Simulation summary

compound & space group & case & theory & result \\
\hline
L12 AgPt$_3$(100) surface & - & PtAg termination above 2 Pt and, on the other side, 2 Pt termination above PtAg & r2SCAN & average surface energy of the two slab faces 1.82 J m⁻²; mean tensile surface stress τ (in-plane average) 2.8 N/m \\
strontium chromium rhenium oxide(111) surface & Fm-3m & SrO$_3$ termination above Re and, on the other side, Cr termination above SrO$_3$ & r2SCAN & average surface energy of the two slab faces 1.62 J m⁻²; mean tensile surface stress τ (in-plane average) -1.0 N/m \\
YCoIn5 & P4/mmm & (001) surface, ending in 2 In over Co and, on the other side, ending in YIn over 2 In & r2SCAN & average surface energy of the two slab faces 0.90 J m⁻²; mean tensile surface stress τ (in-plane average) 1.7 N/m \\
Y$_8$SiTe$_4$Se$_3$(0001) surface & R-3m & a half layer of Te termination above 4 Y & r2SCAN+rVV10 & average surface energy of the two slab faces 1.13 J m⁻²; mean tensile surface stress τ (in-plane average) 1.1 N/m \\
Al$_2$HfGe(101) surface & I4/mmm & Al termination above Hf and, on the other side, Ge termination above Al & r2SCAN & average surface energy of the two slab faces 1.49 J m⁻²; mean tensile surface stress τ (in-plane average) 1.1 N/m \\
Cr3Si-type RhNb$_3$(111) surface & - & 3 Nb termination above Rh and, on the other side, Rh termination above 3 Nb & r2SCAN & average surface energy of the two slab faces 2.66 J m⁻²; mean tensile surface stress τ (in-plane average) 2.7 N/m \\
Ni$_7$Si$_8$(10-1) surface & P2/m & Ni termination above Ni$_2$Si$_2$ and, on the other side, Ni$_2$Si$_2$ termination above 2 Si & r2SCAN & average surface energy of the two slab faces 1.82 J m⁻²; mean tensile surface stress τ (in-plane average) 0.7 N/m \\
FeMn$_2$Ge(111) surface & F-43m & Mn termination above Ge and, on the other side, Mn termination above Fe & r2SCAN & average surface energy of the two slab faces 1.70 J m⁻²; mean tensile surface stress τ (in-plane average) 1.1 N/m \\
ZnHf$_2$(101) surface & I4/mmm & Hf termination above Hf and, on the other side, Zn termination above Hf & r2SCAN & average surface energy of the two slab faces 2.09 J m⁻²; mean tensile surface stress τ (in-plane average) 2.4 N/m \\
FeSr$_2$SbO$_6$(110) surface & I4/m & Sr$_2$O$_2$ termination above O and, on the other side, O termination above FeSbO$_2$ & r2SCAN+U & average surface energy of the two slab faces 1.30 J m⁻²; filled surface-state level above E$_v$ 0.23 eV; surface LUMO depth below the bulk conduction band minimum 0.80 eV; mean tensile surface stress τ (in-plane average) 2.0 N/m \\
Zn$_4$AuPt$_2$(110) surface & Cmmm & Zn termination above Zn and Pt and, on the other side, Zn termination above Pt & r2SCAN & average surface energy of the two slab faces 1.27 J m⁻²; mean tensile surface stress τ (in-plane average) 1.8 N/m \\
Pt$_3$RhY$_4$(010) surface & Pmm2 & Y$_2$Pt$_2$ termination above Y$_2$RhPt and, on the other side, Y$_2$RhPt termination above Y$_2$Pt$_2$ & r2SCAN & average surface energy of the two slab faces 1.42 J m⁻²; mean tensile surface stress τ (in-plane average) 1.3 N/m \\
AlMnAg$_2$Se$_4$(110) surface & I-4 & a half layer of Se termination above AgAl and, on the other side, a half layer of Se termination above Se and AgMn & r2SCAN+rVV10 & average surface energy of the two slab faces 0.62 J m⁻²; mean tensile surface stress τ (in-plane average) 0.2 N/m \\
Ga$_2$InSc(001) surface & P4/mmm & ScIn termination above 2 Ga and, on the other side, 2 Ga termination above ScIn & r2SCAN & average surface energy of the two slab faces 1.05 J m⁻²; mean tensile surface stress τ (in-plane average) 2.2 N/m \\
TiSiO4 & F-43m & (100) surface, ending in half a plane of O over Si and, on the other side, ending in half a plane of O over Ti & r2SCAN & average surface energy of the two slab faces 0.46 J m⁻²; surface LUMO depth below the bulk conduction band minimum 0.73 eV; mean tensile surface stress τ (in-plane average) 1.9 N/m \\
Ni$_6$YSi$_4$(0001) surface & P-6m2 & Ni$_3$Si$_3$ termination above YNi$_3$Si and, on the other side, YNi$_3$Si termination above Ni$_3$Si$_3$ & r2SCAN & average surface energy of the two slab faces 2.00 J m⁻²; mean tensile surface stress τ (in-plane average) 2.4 N/m \\